Calculated properties

Compound	Space group	Method	Average distance from the Ti site to its 6 nearest neighbors [angstrom]
Ti$_{4}$N$_{5}$	C2/m	r2SCAN meta-GGA	2.081